First-principles data

Within r²SCAN, FeNiAl5 (space group Amm2) is found to have a conventional cell volume of 768.3 Å³ and a number of formula units Z of 8.
Within rigid-ion Morse (force field), thortveitite-type Sc2Ge2O7 (space group C2/m) is found to have a volume of the unit cell (Z = 2) of 276.9 Å³.
Within rVV10, C10H2I2O2S2 (space group No. 15) is found to have a cell volume V (144 atoms) of 2243 Å³.
rock-salt CdS was studied in CHGNet 0.3.0 (machine-learned potential), where its cell volume V equals 166.7 Å³ and its number of atoms in the cell equals 8.
Ba8 Nb4 O24 Ti3 (space group No. 156) was studied in r²SCAN, where its conventional cell volume equals 549.9 Å³ and its number of formula units Z equals 1.
Within GGA-PBEsol, Au1 In1 Se2 (space group No. 115) is found to have a unit cell volume of 108.7 Å³ and a number of formula units Z of 1.
Within MACE-MPA-0 (machine-learned potential), Pb6 Te7 Zn1 (space group No. 166) is found to have a unit-cell volume (hexagonal axes, Z = 3) of 1411 Å³.
rutile-type SiO2 was studied in LDA, where its unit cell volume (6 atoms) equals 46.01 Å³ and its volume per atom equals 7.668 Å³.